Simulation summary

Compound & Symmetry & Method & Result \\
\hline
Y2ZrO5 & #14 & r²SCAN & conventional cell volume 429.4 Å³; number of atoms in the cell 32 \\
RbKPb2Sb2 & P4mm & MACE-MPA-0 (machine-learned potential) & conventional cell volume 244.9 Å³; number of atoms in the cell 6 \\
Sr2SnNbO6 & #123 & SevenNet-0 (machine-learned potential) & conventional cell volume 139.5 Å³; number of formula units Z 1; volume per atom 13.95 Å³ \\
GdPtGa2 & #63 & r²SCAN & conventional cell volume 297.8 Å³; number of atoms in the cell 16 \\
BaIrB & #64 & r²SCAN & conventional cell volume (24 atoms) 517.4 Å³; volume per atom 21.56 Å³ \\
CeMgBiSb & #129 & GGA-PBE & conventional cell volume (Z = 2) 226.9 Å³ \\
V3Ru & #63 & r2SCAN+SOC & conventional cell volume (Z = 4) 210.5 Å³ \\
NaIF6 & #148 & PET-MAD-S 1.6+D3(BJ) (machine-learned potential) & conventional cell volume (hexagonal axes) 357.1 Å³; number of atoms in the cell 24 \\